First-principles data

α-tellurium dioxide was studied in r2SCAN+rVV10, where its volume of the unit cell equals 174.8 Å³ and its number of formula units Z equals 4.
Li3BiS4 (I-42m) was studied in r2SCAN meta-GGA, where its volume of the conventional unit cell (16 atoms) equals 359.1 Å³.
Within r2SCAN meta-GGA, CsRhSe2 (#164) is found to have a volume of the conventional unit cell of 103.2 Å³ and a number of atoms in the cell of 4.
Within GGA-PBEsol, CoFeSb (#129) (remark: doubtful: two programs disagree under PBEsol) is found to have a cell volume V of 83.99 Å³ and a number of atoms in the cell of 6.
Within r2SCAN+U, CoFeSiO4 (#36) is found to have a unit-cell volume (56 atoms) of 575.1 Å³.
Within r2SCAN meta-GGA, ZnCoON (#129) is found to have a unit-cell volume of 94.64 Å³ and a number of formula units Z of 2.
TaW5 (#2) was studied in HSE06 hybrid DFT, where its unit-cell volume equals 96.67 Å³, its number of atoms in the cell equals 6 and its volume per atom equals 16.11 Å³.
Within GGA-PBEsol, YGaO3 (#161) is found to have a unit cell volume (hexagonal axes) of 337.0 Å³ and a number of formula units Z of 6.
NaCl-type gallium telluride was studied in r2SCAN meta-GGA, where its unit cell volume equals 201.3 Å³ and its number of formula units Z equals 4.
Within PET-OMAD-S (machine-learned potential), CuIn2 (#12) is found to have a cell volume of 120.3 Å³, a number of atoms in the cell of 6 and a volume per atom of 20.04 Å³.
Within r2SCAN meta-GGA, LiMn2AgAs2 (#93) is found to have a unit cell volume of 222.7 Å³, a number of atoms in the cell of 12 and a volume per atom of 18.56 Å³.
Ca3Ga2Si3O12 garnet was studied in HSE06 hybrid DFT, where its conventional cell volume equals 1725 Å³ and its number of atoms in the cell equals 160.
IrSi7O16 (#5) was studied in r2SCAN0, where its cell volume equals 730.6 Å³ and its number of atoms in the cell equals 48.
ThCr2Si2-type BaCo2As2 (I4/mmm) was studied in PET-OMat-S (machine-learned potential), where its volume of the unit cell (Z = 2) equals 199.9 Å³.
CrMnFeNi5 (#71) was studied in PET-OMat-S (machine-learned potential), where its cell volume (16 atoms) equals 182.0 Å³.
SrNi2Ge (R-3m) was studied in GGA-PBEsol, where its unit cell volume (hexagonal axes) equals 223.8 Å³ and its number of atoms in the cell equals 12.
helium (#229) was studied in r2SCAN+D3(BJ) (remark: doubtful: two programs disagree under rVV10), where its volume of the conventional unit cell (2 atoms) equals 85.06 Å³.
Within rigid-ion Morse (force field), baddeleyite (zirconia) is found to have a volume of the conventional unit cell (Z = 4) of 141.6 Å³.
Li5HBr3F (#8) was studied in SevenNet-l3i5 (machine-learned potential), where its unit cell volume (20 atoms) equals 393.9 Å³.
Within GGA-PBEsol, BaPdTe (F-43m) is found to have a cell volume of 348.8 Å³ and a number of atoms in the cell of 12.
BaCa2ScTi2O9 (P-3m1) was studied in GGA-PBEsol, where its volume of the unit cell equals 185.0 Å³ and its number of atoms in the cell equals 15.
SrCuO2 (Cmcm) was studied in MACE-MPA-0 (machine-learned potential), where its unit-cell volume equals 221.7 Å³, its number of formula units Z equals 4 and its volume per atom equals 13.86 Å³.
Within GGA-PBEsol, CoFeBi2O8 (#65) is found to have a unit cell volume (Z = 2) of 279.9 Å³.
LiHfPtGa (#216) was studied in LAK, where its cell volume equals 251.7 Å³ and its number of formula units Z equals 4.
ReCl2F2 (#139) was studied in r2SCAN+rVV10, where its cell volume V (10 atoms) equals 220.2 Å³.
Within r2SCAN meta-GGA, CsRb(O2)2 (#12) is found to have a cell volume V (12 atoms) of 257.8 Å³.
Within GGA-PBEsol, LaRuGe (P4/nmm) is found to have a volume of the unit cell (6 atoms) of 128.4 Å³.
Cs5HBrF3 (#8) was studied in r2SCAN meta-GGA, where its conventional cell volume equals 645.0 Å³ and its number of atoms in the cell equals 20.
tetradymite (Bi2Te2S) (R-3m) was studied in rev-vdW-DF2, where its volume of the unit cell (hexagonal axes) equals 477.4 Å³ and its number of atoms in the cell equals 15.
Ca11SnSb9 (Iba2) was studied in r2SCAN+rVV10, where its cell volume V (Z = 4) equals 2489 Å³.
Within MACE-MPA-0 (machine-learned potential), NaMgHBr2 (#47) is found to have a conventional cell volume of 107.5 Å³ and a number of atoms in the cell of 5.
Cs2UF6 (#71) was studied in r2SCAN+U, where its cell volume V equals 382.0 Å³ and its number of formula units Z equals 2.